1. CuNi9O10 in P-1: r2SCAN+U and HSE06 ion-clamped dielectric constant 5.23, ε0 − ε∞ 7.07, RI 2.29, Δn 0.066, sub-gap reflectivity R 0.153, electronic dipole polarizability 25.6 Å³ per formula unit
2. TaNi4Zn3 in P4/mmm: r²SCAN N(EF) with SOC 0.51 per eV per atom, cohesive energy Ec including the spin-orbit interaction 4.01 eV per atom
3. BeSnP2 in #115: r²SCAN mass density 3.93 g cm⁻³, signed distance to the hull of all other phases (positive above) 18 meV/atom, cohesive energy Ec 3.74 eV per atom
4. Cu2HgGeSe2S2 in #5, at 300 K: r²SCAN median free path of the heat carriers 56 nm, median vg of heat-carrying phonons 1.9 km s⁻¹, median relaxation time of heat-carrying phonons 31 ps